Simulation summary

When OsMnKO6 (P312) is calculated with r2SCAN meta-GGA, the cohesive energy per atom with spin-orbit coupling (SOC) is 4.75 eV/atom.
We ran r²SCAN+rVV10 on PtK2Cl4 (P4/mmm) and found that its cohesive energy per atom with spin-orbit coupling (SOC) is 3.40 eV/atom.
We ran r2SCAN meta-GGA on HfZn2O4 (C2/m) and found that its cohesive energy per atom with spin-orbit coupling (SOC) is 5.40 eV/atom.
We ran r2SCAN meta-GGA on CaNiIr (Imma) and found that its cohesive energy per atom with spin-orbit coupling (SOC) is 4.74 eV/atom.